Calculated properties

DFT-r2SCAN predicts that Na<sub>15</sub>Sn<sub>4</sub> (space group I-43d, cubic) has a ratio of absorption cross-section to particle volume for a small sphere suspended in water at wavelengths of 400 to 700 nm of 22 μm²/μm³ and a ratio of absorption cross-section to particle volume for a small sphere suspended in water at wavelengths of 700 to 1350 nm of 4.5 μm²/μm³. DFT-r2SCAN gives SrInSi (space group C2/m, monoclinic) a ratio of absorption cross-section to particle volume for a small sphere suspended in water at wavelengths of 400 to 700 nm of 18 μm²/μm³ and a ratio of absorption cross-section to particle volume for a small sphere suspended in water at wavelengths of 700 to 1350 nm of 8.1 μm²/μm³. DFT-r2SCAN gives Sc<sub>2</sub>CBi (space group P6<sub>3</sub>/mmc, hexagonal) a ratio of absorption cross-section to particle volume for a small sphere suspended in water at wavelengths of 400 to 700 nm of 17 μm²/μm³ and a ratio of absorption cross-section to particle volume for a small sphere suspended in water at wavelengths of 700 to 1350 nm of 4.7 μm²/μm³. DFT-r2SCAN gives EuFe4P12 (space group Im-3) a ratio of absorption cross-section to particle volume for a small sphere suspended in water at wavelengths of 400 to 700 nm of 4.0 μm²/μm³ and a ratio of absorption cross-section to particle volume for a small sphere suspended in water at wavelengths of 700 to 1350 nm of 2.0 μm²/μm³. DFT-r2SCAN predicts that HfZrW<sub>4</sub> (space group F-43m, cubic) has a ratio of absorption cross-section to particle volume for a small sphere suspended in water at wavelengths of 400 to 700 nm of 9.3 μm²/μm³ and a ratio of absorption cross-section to particle volume for a small sphere suspended in water at wavelengths of 700 to 1350 nm of 3.3 μm²/μm³. DFT-r2SCAN predicts that Mg<sub>3</sub>Ru<sub>2</sub> (space group P4<sub>1</sub>32, cubic) has a ratio of absorption cross-section to particle volume for a small sphere suspended in water at wavelengths of 400 to 700 nm of 11 μm²/μm³ and a ratio of absorption cross-section to particle volume for a small sphere suspended in water at wavelengths of 700 to 1350 nm of 3.9 μm²/μm³. DFT-r2SCAN gives NbMo (space group Imma, orthorhombic) a ratio of absorption cross-section to particle volume for a small sphere suspended in water at wavelengths of 400 to 700 nm of 10 μm²/μm³ and a ratio of absorption cross-section to particle volume for a small sphere suspended in water at wavelengths of 700 to 1350 nm of 3.7 μm²/μm³. DFT-r2SCAN gives Y<sub>3</sub>O<sub>2</sub>N (space group Pnma, orthorhombic) a ratio of absorption cross-section to particle volume for a small sphere suspended in water at wavelengths of 400 to 700 nm of 77 μm²/μm³ and a ratio of absorption cross-section to particle volume for a small sphere suspended in water at wavelengths of 700 to 1350 nm of 1.8 μm²/μm³.